First-principles data

KCdGe (space group P21/c); r2SCAN; ρ: 4.45 g/cm³; energy above the convex hull of competing phases: 78 meV/atom; cohesion energy: 2.07 eV per atom; DOS at E_F: 0.07 per eV per atom
tetragonal V8O (space group P42/mnm, #136); r2SCAN; ρ: 6.31 g/cm³; energy above the convex hull of competing phases: -31 meV/atom; cohesion energy: 5.01 eV per atom; DOS at E_F: 0.80 per eV per atom
orthorhombic YPtIn (space group Pnma, #62); r2SCAN; ρ: 10.13 g/cm³; energy above the convex hull of competing phases: 26 meV/atom; cohesion energy: 5.17 eV per atom; DOS at E_F: 0.49 per eV per atom
cubic Co21B6Sb2 (space group Fm-3m, #225); r2SCAN; ρ: 8.87 g/cm³
Ni0.625Zn0.375TiO3 (space group R-3), random alloy; r²SCAN+U; ρ: 5.11 g/cm³; V/V_Vegard − 1: 0.0 %
tetragonal Ti4MnRu3 (space group P4/mmm, #123); r2SCAN; ρ: 7.94 g/cm³
monoclinic Bi3InS6 (space group P21/m, #11); optB86b-vdW; ρ: 6.37 g/cm³; energy above the convex hull of competing phases: 38 meV/atom
monoclinic Fe5Ga (space group C2/m, #12); r2SCAN; ρ: 8.082 g/cm³; mean distance to the closest neighbouring atom: 2.460 angstrom; length of lattice vector a: 8.591 angstrom; lattice constant b: 4.078 angstrom; unit-cell parameter c: 5.015 angstrom; β (conventional cell): 125.3 °
monoclinic Al3O4 (space group C2/c, #15); r2SCAN; ρ: 3.64 g/cm³; DOS at E_F: 0.02 per eV per atom
monoclinic Mn3Ni7 (space group C2/m, #12); r2SCAN (remark: not the ground state); ρ: 8.389 g/cm³; mean distance to the closest neighbouring atom: 2.480 angstrom; length of lattice vector a: 12.92 angstrom; lattice constant b: 3.604 angstrom; unit-cell parameter c: 5.022 angstrom; β (conventional cell): 103.0 °
monoclinic BaYCoMnO5 (space group Cm, #8); r²SCAN+U; ρ: 6.05 g/cm³
cubic K4ZnGa12Sb4P6 (space group I-43m, #217); r2SCAN; ρ: 4.54 g/cm³; energy above the convex hull of competing phases: 46 meV/atom; cohesion energy: 2.98 eV per atom